We ran HSE06+SOC on holes in Ag3TaTe4 (P-43m) and found that its thermoelectric power at 300 K and a carrier density of 1e+18 cm⁻³ is 466 μV/K, its thermoelectric power at 300 K and a carrier density of 1e+19 cm⁻³ is 272 μV/K, its thermoelectric power at 300 K and a carrier density of 1e+20 cm⁻³ is 113 μV/K and its thermoelectric power at 300 K and a carrier density of 1e+21 cm⁻³ is 40 μV/K.